Crystal; Symmetry; Functional; Bulk modulus B [GPa]
Ga2Pt4Ca; P42/mnm, no. 136; r2SCAN; 163
HfC2N4; Pbcn, no. 60; r2SCAN+rVV10; 48
ZnCd3Se2Te2; P3m1, no. 156; PET-OMat-S (machine-learned potential); 40
Ti8C3N2; C2/m; r2SCAN; 181